r²SCAN run on SrPdPuS3 in P21/m finished: E_hull = 73 meV/atom, cohesive energy of the solid = 4.75 eV per atom, electronic density of states at the Fermi level N(E_F) = 0.48 per eV per atom, γ_band = 6.84 mJ/(mol K²), ρ_calc = 6.30 g cm⁻³, spin-orbit-corrected formation energy per atom = -1.739 eV per atom
r²SCAN run on Cu₃Sn with nickel occupying 12 out of 30 copper sites finished: ΔV/V on formation from the elements = -12.39 %, energy of formation ΔE_f = -0.0744 eV/atom, signed distance to the convex hull of competing phases (negative if stable) = 0.0739 eV/atom
PBEsol+DMFT run on AlCoSc₂ in P4/mmm, No. 123, at the lattice parameters of Sc₂CoIn finished: electronic specific-heat coefficient γ = 11.536 mJ/(mol K²)
PET-OMat, harmonic, on a structure that the potential relaxed and DFT didn't run on HfCuY₂O₆ in Pbcn, No. 60 finished: MLIP ratio of the top to the bottom of the first phonon gap (1 if gapless) = 1.05, zero-point energy from a machine-learned potential = 57.4 meV/atom, vibrational contribution to the entropy at T = 298 K (ML potential) = 217 J/(mol K)
r2SCAN+U run on MnSnP₂O₈ in P2₁/m, No. 11 finished: vibrational entropy at 50 K = 12 J/(mol K), vibrational entropy at 100 K = 48 J/(mol K), vibrational entropy at 200 K = 128 J/(mol K), vibrational entropy at 298 K = 198 J/(mol K), vibrational entropy at 600 K = 360 J/(mol K), vibrational entropy at 1000 K = 499 J/(mol K)
r²SCAN run on GaZr₂N in R3m, No. 160 finished: E_hull = 96 meV/atom, cohesive energy of the solid = 5.99 eV per atom, electronic density of states at the Fermi level N(E_F) = 0.37 per eV per atom, γ_band = 3.48 mJ/(mol K²), ρ_calc = 6.84 g cm⁻³
r2SCAN+U run on SrMgCrP₂O₈ in P-1, No. 2 finished: vibrational entropy at 50 K = 13 J/(mol K), vibrational entropy at 100 K = 53 J/(mol K), vibrational entropy at 200 K = 144 J/(mol K), vibrational entropy at 298 K = 222 J/(mol K), vibrational entropy at 600 K = 399 J/(mol K), vibrational entropy at 1000 K = 551 J/(mol K)
r²SCAN run on PdFe₃Sb₈ in P2/m, No. 10 finished: E_hull = 58 meV/atom, cohesive energy of the solid = 3.24 eV per atom, electronic density of states at the Fermi level N(E_F) = 0.18 per eV per atom, γ_band = 5.2 mJ/(mol K²), ρ_calc = 8.07 g cm⁻³, spin-orbit-corrected formation energy per atom = -0.032 eV per atom
r²SCAN run on LaCaSr₂O₄ in P2/m, No. 10 finished: E_hull = 85 meV/atom, cohesive energy of the solid = 5.61 eV per atom, electronic density of states at the Fermi level N(E_F) = 0.21 per eV per atom, γ_band = 4.00 mJ/(mol K²), ρ_calc = 5.32 g cm⁻³
PBEsol+DMFT run on Co₂CaO₆ in P-31m, No. 162, at the lattice parameters of CaIr₂O₆ finished: electronic specific-heat coefficient γ = 140.58 mJ/(mol K²)
r2SCAN+rVV10 run on Sn2TeSe in R3m finished: E_hull = 86 meV/atom, cohesive energy of the solid = 3.33 eV per atom, electronic density of states at the Fermi level N(E_F) = 0.05 per eV per atom, γ_band = 0.48 mJ/(mol K²), ρ_calc = 5.90 g cm⁻³, spin-orbit-corrected formation energy per atom = -0.286 eV per atom
PBEsol+DMFT run on PdSrAs in P-6m2, No. 187 finished: electronic specific-heat coefficient γ = 3.624 mJ/(mol K²)
r²SCAN run on Pd₃RhY₂Ge₄ in P-4m2, No. 115 finished: E_hull = 46 meV/atom, cohesive energy of the solid = 4.97 eV per atom, electronic density of states at the Fermi level N(E_F) = 0.52 per eV per atom, γ_band = 12.3 mJ/(mol K²), ρ_calc = 8.21 g cm⁻³
r²SCAN run on Zr2Au3Ga in Fmmm finished: E_hull = 43 meV/atom, cohesive energy of the solid = 4.70 eV per atom, electronic density of states at the Fermi level N(E_F) = 0.48 per eV per atom, γ_band = 6.78 mJ/(mol K²), ρ_calc = 12.79 g cm⁻³, spin-orbit-corrected formation energy per atom = -0.649 eV per atom
PBEsol+DMFT run on Ti₃Ta₂C₅ in Immm, No. 71, (001) surface, 7.7 Å slab finished: electronic specific-heat coefficient γ = 8.96 mJ/(mol K²)
PBEsol+DMFT run on Ni₂PtCo₂ in R-3m, No. 166 finished: electronic specific-heat coefficient γ = 133.85 mJ/(mol K²)